{"compound": "MgRhB", "space_group": "P-62m", "method": "DFT-PBE", "volume of the unit cell [Å³]": 218.3, "number of atoms in the cell": 18}
{"compound": "YInAl2N4", "space_group": "Pmmm", "method": "MACE-MPA-0 (machine-learned potential)", "volume of the unit cell (Z = 1) [Å³]": 92.71, "volume per atom [Å³]": 11.59}
{"compound": "AlInO3", "space_group": "C2/m", "method": "DFT (LDA)", "volume of the unit cell [Å³]": 212.5, "number of formula units Z": 4}
{"compound": "PtHf2Ge", "space_group": "P21/m", "method": "DFT-PBEsol", "volume of the unit cell [Å³]": 148.1, "number of formula units Z": 2, "volume per atom [Å³]": 18.51}
{"compound": "AuLa", "space_group": "Pnma", "method": "BLYP", "volume of the unit cell [Å³]": 237.9, "number of atoms in the cell": 8}
{"compound": "YAgHg2F8", "space_group": "I4/mmm", "method": "DFT (r2SCAN)", "volume of the unit cell (24 atoms) [Å³]": 340.6, "volume per atom [Å³]": 14.19}
{"compound": "ZnCd2Se2Te", "space_group": "Immm", "method": "DFT-PBEsol", "volume of the unit cell [Å³]": 269.7, "number of atoms in the cell": 12}
{"compound": "Mn2LaCa3O8", "space_group": "Amm2", "method": "DFT (r2SCAN)", "volume of the unit cell (28 atoms) [Å³]": 342.7}
{"compound": "NbNi2Cu", "space_group": "Pmmn", "method": "DFT-PBEsol", "volume of the unit cell [Å³]": 97.78, "number of formula units Z": 2, "volume per atom [Å³]": 12.22}
{"compound": "Pb2ZrTiO6", "space_group": "Pmm2", "method": "DFT-PBE", "volume of the unit cell [Å³]": 139.6, "number of atoms in the cell": 10, "volume per atom [Å³]": 13.96}
{"compound": "Ag4CdAs2", "space_group": "R-3m", "method": "DFT (LDA)", "volume of the unit cell (hexagonal axes) [Å³]": 367.8, "number of atoms in the cell": 21, "volume per atom [Å³]": 17.52}
{"compound": "Y2RuNi", "space_group": "Fm-3m", "method": "DFT (r2SCAN)", "volume of the unit cell [Å³]": 309.8, "number of atoms in the cell": 16}
{"compound": "AlMg22La6", "space_group": "Fm-3m", "method": "DFT (r2SCAN)", "volume of the unit cell (Z = 4) [Å³]": 3057, "volume per atom [Å³]": 26.35}
{"compound": "ZnCdSe2", "space_group": "Cm", "method": "SevenNet-0 (machine-learned potential)", "volume of the unit cell [Å³]": 427.1, "number of atoms in the cell": 16, "volume per atom [Å³]": 26.69}
{"compound": "SnCaSeO6", "space_group": "P312", "method": "PBEsol+D3", "volume of the unit cell (9 atoms) [Å³]": 115.6}
{"compound": "Zn2SiO4", "space_group": "Fd-3m", "method": "rigid-ion Morse (force field)", "volume of the unit cell [Å³]": 525.2, "number of atoms in the cell": 56}
{"compound": "β-Ga2Se3", "space_group": "Cc", "method": "hybrid DFT (HSE06)", "volume of the unit cell [Å³]": 508.8, "number of formula units Z": 4, "volume per atom [Å³]": 25.44}
{"compound": "PtNb2Zr2", "space_group": "I4/mmm", "method": "r²SCAN+rVV10", "volume of the unit cell (10 atoms) [Å³]": 188.4, "volume per atom [Å³]": 18.84}
{"compound": "V2F7", "space_group": "C2/c", "method": "r²SCAN+U", "volume of the unit cell [Å³]": 516.2, "number of atoms in the cell": 36}
{"compound": "IrGe", "space_group": "Pnma", "method": "DFT-PBEsol", "volume of the unit cell (8 atoms) [Å³]": 123.5}
{"compound": "WSnO5", "space_group": "Amm2", "method": "DFT-PBEsol", "volume of the unit cell [Å³]": 196.6, "number of formula units Z": 2}
{"compound": "Cd3Ni2Zr", "space_group": "P6/mmm", "method": "DFT-PBEsol", "volume of the unit cell (6 atoms) [Å³]": 104.0}
{"compound": "PtNiS2", "space_group": "Pmna", "method": "DFT (r2SCAN)", "volume of the unit cell (8 atoms) [Å³]": 137.6}
{"compound": "B2 AlTi", "method": "DFT-PBE", "volume of the unit cell [Å³]": 32.33, "number of formula units Z": 1, "volume per atom [Å³]": 16.17}